Computed values

Compound & Space group & Method & Result \\
\hline
Mg3ZnSe4 & P-43m, No. 215 & r²SCAN+rVV10 & unit-cell volume 201.0 Å³; number of formula units Z 1 \\
CdCl2-type CoCl2 & R-3m & rVV10 & unit-cell volume (hexagonal axes, Z = 3) 187.3 Å³ \\
cubic germanium telluride & Fm-3m, No. 225 & rVV10 & unit-cell volume 226.3 Å³; number of atoms in the cell 8 \\
CaZrO & P4/nmm, No. 129 & r2SCAN & unit-cell volume 1328 Å³; number of atoms in the cell 78; volume per atom 17.02 Å³ \\
RbKCd2F6 & Fm-3m, No. 225 & vdW-DF2 & unit-cell volume (40 atoms) 738.5 Å³ \\
SnCdZnO3 & P3m1, No. 156 & PBEsol & unit-cell volume (12 atoms) 181.8 Å³ \\
lanthanum aluminate & P3m1, No. 156 & PBEsol & unit-cell volume (Z = 1) 65.27 Å³ \\
TaV2N & C2/m, No. 12 & PET-OMat-S (machine-learned potential) & unit-cell volume 100.1 Å³; number of formula units Z 2 \\
KCuMnSe2S & Cmcm, No. 63 & r2SCAN & unit-cell volume (Z = 4) 520.3 Å³ \\
ZrSeTe & P1, No. 1 & r²SCAN+D3(BJ) & unit-cell volume 341.4 Å³; number of formula units Z 4 \\
TiTa3NbC5 & Imm2, No. 44 & PET-OMAD-S (machine-learned potential) & unit-cell volume 215.2 Å³; number of atoms in the cell 20; volume per atom 10.76 Å³ \\
K4Na2PSb & P-6m2, No. 187 & PET-OMat-S (machine-learned potential) & unit-cell volume 280.3 Å³; number of atoms in the cell 8 \\
layered LiMoO2 & R-3m, No. 166 & HSE06 & unit-cell volume (hexagonal axes) 105.3 Å³; number of atoms in the cell 12 \\
Ta2VO6 & P42/mnm & r²SCAN+U & unit-cell volume 209.0 Å³; number of atoms in the cell 18; volume per atom 11.61 Å³ \\
Mg3Y2Lu2Co2 & Pm, No. 6 & PBEsol & unit-cell volume 200.9 Å³; number of atoms in the cell 9 \\
SrFePt & Imma, No. 74 & PBE & unit-cell volume (Z = 4) 237.2 Å³; volume per atom 19.77 Å³ \\